Task: estimate the r2SCAN result for V5Cr [Cmmm].
Answer: magnetisation 0.14 T and spin polarisation at Fermi level -8 %

Q: What does r2SCAN give for PbAs<sub>2</sub>O<sub>6</sub> [P-31m, no. 162]?
A: The mean longitudinal polar phonon is 48 meV.

Q: What does r2SCAN+rVV10 give for Si2Te [Cmcm]?
A: The shear modulus is 22 GPa and the Young's modulus is 54 GPa.

Q: What does r2SCAN give for Ti<sub>3</sub>Zn<sub>2</sub>O<sub>8</sub> [P2<sub>1</sub>, no. 4]?
A: The density is 3.46 g/cm³, the energy above competing phases is 164 meV/atom and the cohesive energy is 5.71 eV/atom.
Experiment gives ZnTi1.5O4 (alloy, spinel, Fd-3m) a density of 4.52 g/cm³ (X-ray density).

Q: What does r2SCAN give for La2PdO2 [I4/mmm]?
A: The volume is 20.7 Å³ per atom.

Task: estimate the PBEsol result for BiMgLi [R-3m, no. 166].
Answer: density 5.177 g/cm³, mean distance to the nearest neighbour 2.904 Å, lattice constant a 4.772 Å, lattice constant c 23.45 Å and mean distance from the Li site to its 10 nearest neighbours 3.188 Å

Q: What does r2SCAN + spin-orbit coupling give for Ba2Cd2As3 [C2/m] (remark: The undoped crystal's own electrons and holes change the coefficient by 10 μV/K or more up to 10¹⁹ per cm³ at 600 K and up to 10¹⁹ at 900 K, and the second set's often at heavier doping and lower temperature too. Those values, of which some even have their sign reversed, hang on the gap, and on giving electrons and holes the same relaxation time. r2SCAN usually makes a gap too narrow. HSE06 gives these bands a gap of 0.65 eV)?
A: The undoped Seebeck coefficient (best conducting, 300 K) is 79 μV/K, the undoped Seebeck coefficient (best conducting, 600 K) is 49 μV/K, the undoped Seebeck coefficient (best conducting, 900 K) is 36 μV/K, the undoped Seebeck coefficient (second, 300 K) is -320 μV/K, the undoped Seebeck coefficient (second, 600 K) is -162 μV/K and the undoped Seebeck coefficient (second, 900 K) is -112 μV/K.

Task: estimate the r2SCAN result for Mn<sub>4</sub>VHf [R3m, no. 160].
Answer: electrons per atom (filled shells, Hf 5d) 3.3, band centre from the Fermi level (filled shells, Hf 5d) -2.27 eV, electrons per atom (filled shells, V 3d) 3.8, band centre from the Fermi level (filled shells, V 3d) -1.74 eV, electrons per atom (filled shells, Mn 3d) 5.7 and band centre from the Fermi level (filled shells, Mn 3d) -2.85 eV

Q: What does HSE06 + spin-orbit coupling give for holes in BiGeF5 [P1]?
A: The Seebeck coefficient at 300 K (doping 1e+18 per cm³) is 674 μV/K, the Seebeck coefficient at 300 K (doping 1e+19 per cm³) is 476 μV/K, the Seebeck coefficient at 300 K (doping 1e+20 per cm³) is 282 μV/K and the Seebeck coefficient at 300 K (doping 1e+21 per cm³) is 119 μV/K.

Q: What does HSE06 + spin-orbit coupling give for hole transport in TaScO<sub>4</sub> [Pnc2, no. 30]?
A: The Seebeck coefficient at 600 K (doping 1e+18 per cm³) is 838 μV/K, the Seebeck coefficient at 600 K (doping 1e+19 per cm³) is 639 μV/K, the Seebeck coefficient at 600 K (doping 1e+20 per cm³) is 441 μV/K and the Seebeck coefficient at 600 K (doping 1e+21 per cm³) is 247 μV/K.

Task: estimate the r2SCAN result for Sc2Mg5Zr [Amm2].
Answer: mean spins with what they induce (Zr) 0.53 μB

Task: estimate the PET-OMat-S (machine-learned potential) result for Rh<sub>3</sub>Ca<sub>2</sub> [Immm, no. 71].
Answer: bulk modulus 87 GPa